monoclinic CaSbF5 (Cc) / r2SCAN / refractive index for light polarized at θ = 53° from z and φ = 180° from x: 1.494 / refractive index for light polarized along the b axis: 1.544 / refractive index for light polarized at θ = 37° from z and φ = 0° from x: 1.554